Calculated properties

| compound | space group | functional | root-mean-square displacement of Bi along one axis at 298 K [Å] | root-mean-square displacement of Ir along one axis at 298 K [Å] | root-mean-square displacement of S along one axis at 298 K [Å] |
|---|---|---|---|---|---|
| cubic BiIrS | P2₁3 | r2SCAN meta-GGA | 0.061 | 0.058 | 0.066 |